r2SCAN predicts that Sc<sub>6</sub>Rh<sub>5</sub>Au (space group Cmmm) has a width of the hyperbolic frequency range of 0.00 eV and a mean interband ε″ (800–2500 nm) of 31.

PBEsol predicts that Zn<sub>4</sub>S<sub>2</sub>SeTe (space group I-4) has a Θ<sub>D</sub> (elastic) of 290.2 K.